Calculated properties

hybrid DFT (HSE06) run on La₄₀O₆₀ glass (at.%), iridium on the lanthanum site, site-averaged (remark: this method missed its lab check; a learned potential made the glass) finished: vertical (Franck–Condon) +2 → +1 transition level above the VBM = 2.86 eV, vertical charge transition level below the CBM, charge +2 to +1 = 1.95 eV, vertical (Franck–Condon) +1 → +2 transition level above the VBM = 0.80 eV, vertical charge transition level below the CBM, charge +1 to +2 = 4.01 eV, vertical (Franck–Condon) +1 → 0 transition level above the VBM = 3.29 eV, vertical charge transition level below the CBM, charge +1 to 0 = 1.52 eV
r2SCAN shifted to the HSE06 gap run on BaLaCuCmO₅ in Cmmm finished: long-wavelength limit of the optical refractive index n∞ = 2.10, ε∞ = 4.40, real part of the complex refractive index at 589 nm = 2.15, Δn(λ → ∞) = 0.043, Δn at 589 nm = 0.063, Abbe value = 28
r2SCAN+rVV10 run on HgCdCl₂ (mercury cadmium chloride) in R3̄m finished: effective mass of holes in the a–b plane = 0.56 m₀
r2SCAN+U run on Rb3FeF6 in Fm-3m finished: magnetic moment per atom = 0.00 Bohr magnetons per atom
hybrid DFT (HSE06) run on Al₂(CN₂)₃ in R3̄c, oxygen on the nitrogen site (remark: further charges may be stable) finished: transition level (-/+) above Ev = 2.90 eV, transition level (-/+) below Ec = 1.28 eV
PET-OMat-S (machine-learned potential) run on GeSi₅ in I4̄m2, uniaxial strain ∥ [110]: -2% finished: E_strain = 2.870 meV per atom, uniaxial stress (tension positive) = -2.194 GPa
MS0 run on GaAl5 in P-6m2, (11-20) surface, 7.1 Å film (remark: doubtful) finished: DOS within ~0.2 eV of EF = 0.527 states/eV per atom
hybrid DFT (HSE06) run on CaCl₂·2H₂O in Pbcn finished: calculated smallest direct gap = 6.89 eV, calculated fundamental gap including spin–orbit effects = 6.88 eV
DFT (r2SCAN) run on Chevrel-phase DyMo₆S₈(112̄0), top layer a half-occupied layer of S, then a half-occupied layer of S and Mo finished: surface energy = 0.57 J m⁻²
r2SCAN+rVV10 and r2SCAN run on In2Se5 in Cc finished: elastic stiffness C44 = 7.1 GPa, elastic stiffness C55 = 6.7 GPa, elastic stiffness C66 = 10.4 GPa, elastic stiffness C15 = 0.3 GPa, elastic stiffness C25 = 1.4 GPa, elastic stiffness C35 = 2.2 GPa
DFT (r2SCAN) run on amorphous Zn74Sn14W7In5 oxide (remark: a learned potential made the glass) finished: static dielectric constant = 14.344
r2SCAN+D3(BJ) run on rhombohedral Sb2Te3 in R-3m, +1.12% shear strain between [1-100] and [0001] finished: E_strain = 0.259 meV per atom, tangential stress = 0.220 GPa
DFT (r2SCAN) run on intermetallic Ba₈RhAg₂Au in P2/m finished: 5d-projected electron count per Au site in the occupied bands = 9.8, Au 5d-band center vs. EF (occupied states) = -4.90 eV
DFT (r2SCAN) run on Zr₆Ge₂O(110) in P4/mnc finished: surface energy = 1.63 J m⁻²
DFT (r2SCAN) run on RbGaH2 in Pnma finished: ε∞ = 4.76, ionic permittivity = 3.02, n = 2.18, birefringence magnitude = 0.897, normal-incidence reflectance below the band gap = 0.138, electronic polarizability = 10.5 Å³ per formula unit
r2SCAN+D3(BJ) run on Al₇P₅Sb₂ in R3m finished: electron effective mass = 0.34 m₀
r2SCAN+U run on PbBiCrTiO6 in R3 finished: atomic volume = 12.1 A^3/atom
r2SCAN+U run on CaWF₆ (calcium tungsten fluoride) in R3̄ finished: magnetic polarization J = 0.18 T
r2SCAN+D3(BJ)-ATM run on FrLiZnPo₂(100) in I4̄m2, 9.1 Å thick finished: surface EA = 3.08 eV
DFT (r2SCAN) run on ScMoB₂ (scandium molybdenum boride) in Amm2 finished: abs(CQ) for Mo = 2.99 MHz, frequency of the uppermost Mo NQR line = 0.896 MHz
hybrid DFT (HSE06) run on C₁₈H₃₂MnN₂O₈P₂(111) in P1̄, top layer a half-occupied layer of H, then H, from the bulk band edges finished: surface EA = 2.74 eV
a dielectric-dependent hybrid+SOC run on PbSnO3/KTaO3 on KTaO3(001) (remark: this method failed a lab check: barrier for electrons) finished: barrier height for electrons going from PbSnO₃ to KTaO₃ = 0.0232 eV
r2SCAN shifted to the HSE06 gap+SOC run on BaBiAuSe₃ (barium bismuth gold selenide) in P2₁/m finished: RI at 589 nm (almost normal to the bc plane) = 3.73, refractive index (589 nm, 3° from c) = 3.76, refractive index at 589 nm for light polarized along b = 3.84
hybrid DFT (HSE06) run on Na₃Ca₂PaS₆ (sodium calcium protactinium sulfide) in C2/m finished: calculated energy gap = 3.46 eV